Calculations on Tl₆WO₁₂ (space group #148) with DFT (PBEsol) yield a cell volume (hexagonal axes, 57 atoms) of 775.0 Å³ and a volume per atom of 13.60 Å³.
With DFT (PBEsol), we obtain for Sr₂Sc₂Ag₂Te₃Se₃ (space group #38) a cell volume of 615.5 Å³ and a number of formula units Z of 2.